Within r2SCAN+rVV10, monoclinic InCmCl<sub>6</sub> (C2, No. 5) is found to have an in-plane hole mass of 6.3 m0, a hole density-of-states effective mass of 2.4 m0, a N<sub>v</sub> at 300 K of 9.6e+19 cm⁻³, an energy offset ΔE to the next same-spin valence band of 0.11 eV and a depth of the opposite-spin valence-band top below the VBM of 0.52 eV.
monoclinic CuMg<sub>5</sub>Cl<sub>12</sub> (C2/m, No. 12) was studied in r2SCAN+rVV10, where its in-plane hole mass equals 18 m0, its hole density-of-states effective mass equals 11 m0, its N<sub>v</sub> at 300 K equals 9.7e+20 cm⁻³, its energy offset ΔE to the next same-spin valence band equals 0.92 eV and its depth of the opposite-spin valence-band top below the VBM equals 0.38 eV.